Calculated properties

Formula	Space group	Theory	Transverse elastic wave velocity in the polycrystal [km s⁻¹]	Elastic Debye temperature θ<sub>D</sub> [K]
Al3 Co1 Ir2 Ti3	P-62m	PBEsol	2.987	409.2
BaCaW2O8	I-4	r2SCAN	2.176	294.1